Simulation summary

With r2SCAN+U+rVV10, we obtain for KFe<sub>3</sub>F<sub>7</sub> (R-3) a volume of the conventional unit cell (hexagonal axes, 66 atoms) of 1046 Å³.
With r²SCAN, we obtain for Sn<sub>4</sub>AsP<sub>3</sub> (Pm-3m) a volume of the conventional unit cell of 176.0 Å³ and a number of atoms in the cell of 8.
With PET-MAD-S 1.6 (machine-learned potential), we obtain for InAlPAs (R3m) a volume of the conventional unit cell (hexagonal axes) of 291.5 Å³, a number of formula units Z of 3 and a volume per atom of 24.29 Å³.
With r²SCAN, we obtain for LiSrLaTi3O9 (P3m1) a volume of the conventional unit cell of 177.0 Å³ and a number of formula units Z of 1.